We ran r2SCAN+D4 on BiOF [No. 62] and found that its magnetic moment per formula unit is 0.00 μB.

We ran DFT-HSE06 on BaNb2O6 [No. 20] and found that its net moment is 0.00 μB/formula unit.

When Ru3PtNi2 [No. 156] is calculated with AM05 (remark: another spin order may be lower), the magnetic moment per formula unit is 1.06 μB.

We ran DFT-r2SCAN on Mg2WN3 [No. 15] and found that its magnetic moment per formula unit is 0.00 μB.

When Zr30Ag5In12Ga [No. 97] is calculated with DFT-r2SCAN, the net magnetic moment is 19.77 μB/formula unit.

We ran DFT-HSE06 on InAlO2 [No. 166] and found that its net moment is 0.00 μB/formula unit.

We ran DFT-r2SCAN on NbRhP [No. 62] and found that its magnetic moment is 0.00 μB/formula unit.

We ran DFT-r2SCAN on Zr6As2O [No. 12] and found that its net magnetic moment is 0.00 μB per formula unit.

We ran HSEsol on Cs2SbBrCl5 [I41/amd] and found that its magnetic moment per formula unit is 0.00 μB.

When Yb3AsN [No. 221] is calculated with DFT-r2SCAN, the total magnetic moment per formula unit is 0.00 μB.

When elpasolite Rb2NaAlF6 [No. 225] is calculated with DFT-r2SCAN, the net magnetic moment is 0.00 μB per formula unit.

We ran DFT-HSE06 on Al2SiO5 [No. 15] and found that its total magnetization per formula unit is 0.00 Bohr magnetons.

When U3Fe2Ge7 [No. 65] is calculated with DFT-r2SCAN, the net magnetic moment is 4.60 μB per formula unit.

We ran DFT-r2SCAN on Li5BiO [No. 129] and found that its net moment is 0.00 μB/formula unit.

We ran DFT-PBEsol on Mn2Fe4CoNi5 [No. 25] (remark: another spin order may be lower) and found that its net magnetic moment is 14.71 μB per formula unit.

We ran r2SCAN+rVV10 on YbCl2 [No. 225] and found that its magnetic moment per formula unit is 0.00 μB.

We ran DFT-r2SCAN on BeZrN2 [No. 122] and found that its net moment is 0.00 μB/formula unit.

We ran DFT-r2SCAN on Sc4Ir7Si6 [No. 229] and found that its net moment is 0.00 μB/formula unit.

We ran DFT-PBE on SrRh4P12 [No. 204] and found that its total magnetic moment is 0.00 μB/formula unit.

When Zn3NiO4 [No. 65] is calculated with OFR2 (remark: not the ground state), the magnetic moment per formula unit is 2.0 μB.

We ran DFT-PBEsol on ThCr2Si2-type SrCo2Si2 and found that its total magnetic moment per formula unit is 0.00 μB.

When GdYF6 [No. 26] is calculated with DFT-r2SCAN (remark: the magnetic order is undecided), the total magnetization per formula unit is 7.00 Bohr magnetons.

When TiAgAu3 [No. 8] is calculated with DFT (LDA), the total spin moment is 0.00 μB/formula unit.

We ran DFT-r2SCAN on Na3BeAlSi2O8 [No. 18] and found that its total spin moment is 0.00 μB/formula unit.

When Sr2TaSbO6 [No. 146] is calculated with DFT-r2SCAN, the magnetic moment is 0.00 μB/formula unit.

When VCo2Pt2 [Cmcm] is calculated with DFT-r2SCAN, the total magnetic moment per formula unit is 2.2 μB.

When MgCo2Ge [P4/mmm] is calculated with DFT-PBEsol, the magnetic moment is 0.13 μB/formula unit.

When Sr2Mn2NiSb4 [No. 99] is calculated with DFT-PBE, the net magnetic moment is 0.00 μB per formula unit.

We ran v2-sregTM on VSe2 [No. 64] (remark: other calculations of this phase find no net moment) and found that its total spin moment is 0.98 μB per formula unit.

When Fe2P2O7 [No. 12] is calculated with PBEsol+SOC (remark: other calculations of this phase find no net moment), the total spin moment is 8.00 μB/formula unit.

When Sc6CoNi [No. 65] is calculated with BEEF-vdW (remark: doubtful), the magnetic moment is 0.12 μB per formula unit.

When Sc8FeCu2 [No. 12] is calculated with r2SCAN+rVV10, the total magnetic moment is 0.00 μB per formula unit.